According to r²SCAN+D3(BJ)-ATM, MgBiAsO4 (Cm) has a volume of the unit cell of 196.7 Å³ and a number of formula units Z of 2.
According to PBEsol, CrB-type ThPt has a conventional cell volume (Z = 4) of 191.1 Å³.
At the SCAN level, Cs2AgSbCl6 double perovskite shows a conventional cell volume of 1212 Å³ and a number of atoms in the cell of 40.
At the BLYP level, Mn2ZnAs2 (P-3m1) shows a cell volume (Z = 1) of 114.5 Å³.
According to PET-MAD-S 1.6 (machine-learned potential), ScAl6GaP8 (P3m1) has a volume of the conventional unit cell of 339.4 Å³, a number of formula units Z of 1 and a volume per atom of 21.22 Å³.
According to r²SCAN, Mg2Zn4S5Te (P3) has a unit cell volume of 262.9 Å³ and a number of atoms in the cell of 12.
According to MACE-MPA-0 (machine-learned potential), NaPbIrH6 (F-43m) has a conventional cell volume (36 atoms) of 423.5 Å³.
According to r²SCAN, Na3BO3 (P6_3/m) has a unit cell volume (Z = 2) of 168.8 Å³.
At the PBE level, FeCoSi (Pnma) shows a cell volume V of 131.8 Å³ and a number of atoms in the cell of 12.
At the r²SCAN+D3(BJ)-ATM level, ZrVS4 (P-3m1) shows a unit cell volume of 121.4 Å³ and a number of atoms in the cell of 6.
At the PBE+D3(BJ) level, AlN shows a conventional cell volume (4 atoms) of 41.94 Å³ and a volume per atom of 10.49 Å³.
According to PBEsol, ZnPbH6 (R-3m) has a cell volume (hexagonal axes, Z = 3) of 208.1 Å³ and a volume per atom of 8.672 Å³.